Calculated properties

compound	space group	method	plasma frequency ωp [eV]	square root of the mean-square Fermi velocity [×10⁵ m/s]	ρλ [×10⁻¹⁶ Ω m²]	minimum unscreened plasma frequency [eV]	Drude plasma energy (maximum over directions) [eV]	electrical resistivity times electron mean free path (ρ·λ) for transport along the best axis [×10⁻¹⁶ Ω m²]
Al1 Au4 Ba2 Ga3	#115	DFT (r2SCAN)	4.28	5.49	15.9	3.53	4.61	12.6
Co1 Cu2 Rh1 Sc4	#166	DFT (r2SCAN)	4.49	4.62	12.1	4.25	4.60	11.3
Ag1 Ba2 Te5 Zr1	#36	r2SCAN+rVV10	1.59	2.78	56.7	0.92	2.05	36.0
C1 In2 Ti2	#166	DFT (r2SCAN)	4.47	5.62	14.8	2.15	5.26	10.7
Ga1 In2 Pd5	#55	DFT (r2SCAN)	3.91	5.00	17.7	3.69	4.25	14.5
Ba2AuGa3Sn4	P-4m2	DFT (r2SCAN)	4.52	8.32	22.7	1.54	5.43	16.3
Al2 Ge1 Pd5	#55	DFT (r2SCAN)	4.38	5.39	14.6	3.89	5.08	11.3
YTiSb	I4/mmm	DFT (r2SCAN)	2.19	2.70	29.6	1.72	2.39	24.8
Ga2 La1 Pd1	#166	DFT (r2SCAN)	4.33	5.96	16.6	2.59	4.98	13.0
V5NiRu6	Immm	DFT (r2SCAN)	3.17	2.54	14.4	2.90	3.31	12.8
Ca2 Pt1 Si2	#12	DFT (r2SCAN)	3.22	4.60	23.7	1.87	4.00	16.3
Sc2TeSe	R-3m	DFT (r2SCAN)	2.98	3.66	23.1	1.76	3.42	17.9
tetragonal trirutile CrTa2O6	-	r2SCAN+U	1.84	2.62	41.1	0.98	2.14	31.2
MgZr5Ir6	Immm	DFT (r2SCAN)	4.54	4.74	12.9	3.28	6.27	6.75
Y2Ir3Si5	Ibam	DFT (r2SCAN)	2.46	3.38	30.1	2.21	2.85	24.2
B2 C1 Ir2 Np1	#139	DFT (r2SCAN)	4.35	4.98	13.9	3.90	4.56	13.2
Ba2 Bi2 S1 Sc2	#139	r2SCAN+rVV10	2.03	2.32	32.5	1.51	2.24	27.7
Mn2NiAl	I-4m2	DFT (r2SCAN)	2.45	2.93	26.5	2.44	2.46	26.2
B6 Nb1 Ta2 Ti2	#65	DFT (r2SCAN)	3.71	5.47	20.4	3.07	4.51	14.5
Bi2 Ga1 In5	#55	r2SCAN+rVV10	6.09	9.29	13.2	5.43	6.76	10.6
Fe2 Mn1 Pd6	#12	DFT (r2SCAN)	4.72	4.58	14.6	4.14	5.28	11.9
Pd12 Ta1 Zr3	#123	DFT (r2SCAN)	2.43	2.61	25.8	1.99	2.62	21.0
As3 Sr2	#52	r2SCAN+rVV10	3.06	6.24	34.0	0.88	3.73	23.5
Ag2 In1 Mn1 Se4	#82	r2SCAN+rVV10	2.14	3.24	40.2	2.11	2.20	39.5